DFT results

Formula & Space group & Case & Theory & Remark & Result \\
\hline
monoclinic Li$_{3}$CoH$_{6}$ (lithium cobalt hydride) & C2/m & - & r2SCAN & - & calculated band gap 2.91 eV \\
monoclinic Cu$_{7}$Au$_{3}$Ga$_{4}$ intermetallic & C2/m & - & r2SCAN & - & imaginary dielectric function ε$_{2}$ (interband only) at 3 eV 11; imaginary dielectric function ε$_{2}$ (interband only) at 5 eV 6.3 \\
trigonal YAu$_{2}$Zn$_{2}$Ga intermetallic & P$\bar{3}$m1 & - & r2SCAN & - & Fermi-level density of states g(E$_{F}$) in the presence of SOC 0.34 per eV per atom \\
amorphous Ge39Se53S8 & - & - & r²SCAN+rVV10 & a learned potential made the glass; its conductivities tend to be high & Cahill-Pohl minimum thermal conductivity at 300 K 0.32 W m⁻¹ K⁻¹; high-temperature minimum thermal conductivity (Cahill model) 0.32 W m⁻¹ K⁻¹; longitudinal sound speed c$_{L}$ 2.53 km s⁻¹; transverse sound velocity 1.42 km s⁻¹ \\
hexagonal Zr$_{9}$Mo$_{4}$S (zirconium molybdenum sulfide) & P6$_{3}$/mmc & - & r2SCAN & - & average Bader charge of Zr 0.78 e; average Bader charge of Mo -1.32 e; average Bader charge of S -1.73 e \\
LaSb5O12 & R-3m & O vacancy, site 18h at 0.13 0.87 0.72 & DD-RSH-CAM & further charges may be stable & trap level E$_{t}$ − E$_{v}$ (2+/0) 2.50 eV; trap depth E$_{c}$ − E$_{t}$ (2+/0) 3.29 eV; trap level E$_{t}$ − E$_{v}$ (0/-) 4.72 eV; trap depth E$_{c}$ − E$_{t}$ (0/-) 1.07 eV; trap level E$_{t}$ − E$_{v}$ (-/2-) 5.45 eV; trap depth E$_{c}$ − E$_{t}$ (-/2-) 0.34 eV \\
LiMgTi4V2N8 & C222 & - & r2SCAN & - & net magnetization 0.00 μ_B/atom \\
Tb6FeBi2 & P-62m & - & r²SCAN+rVV10 & - & crystal density 9.45 g/cm³; energy relative to competing phases 17 meV/atom; electronic density of states at the Fermi level N(E$_{F}$) 0.59 per eV per atom \\
cubic Ni$_{3}$FeSe$_{4}$ (nickel iron selenide) & P$\bar{4}$3m & - & r2SCAN & - & number of electrons in occupied 3d states per Ni atom 8.7; mean energy of the filled nickel 3d states measured from the Fermi level -2.01 eV; number of electrons in occupied 3d states per Fe atom 6.6; mean energy of the filled iron 3d states measured from the Fermi level -3.17 eV; number of electrons in occupied 4p states per Se atom 4.5; mean energy of the filled selenium 4p states measured from the Fermi level -4.03 eV \\
monoclinic NbMoAs$_{4}$ (niobium molybdenum arsenide) & P2/c & 2/2 superlattice & r2SCAN & - & ΔH$_{f}$ -0.44 eV/atom \\
tetragonal PtAg$_{3}$ intermetallic & I4/mmm & - & SOGGA & - & ΔH$_{f}$ 0.03 eV/atom \\
monoclinic InGa$_{2}$As$_{3}$ (indium gallium arsenide) & Cc & Ga-on-In antisite defect (Ga$_{In}$), in the growth environment that most promotes this defect & r²SCAN+rVV10 with HSE06 band edges & - & formation energy at the VBM for charge state 0 0.03 eV \\
monoclinic ordered HfTe$_{1.5}$Se$_{0.5}$ & Cm & - & PBEsol & - & density of electronic states g(E) within roughly 0.4 eV on either side of the Fermi level 0.241 states/eV per atom \\
orthorhombic ZrCuKTe$_{2}$Se & Cmcm & - & r²SCAN+rVV10 & - & ΔH$_{f}$ -1.07 eV/atom \\
monoclinic Cs$_{3}$Tl$_{3}$CuBr$_{8}$ (cesium thallium copper bromide) & C2/m & - & r²SCAN+rVV10 & - & calculated minimum vertical gap between the valence and conduction bands 0.53 eV; calculated band-gap energy (incl. SOC) 0.50 eV \\
Cu6GeWSe8 & F-43m & - & PET-OMAD-S (machine-learned potential) & without LO-TO splitting & highest phonon wavenumber at q = 0 (without LO–TO splitting) 286 cm-1 \\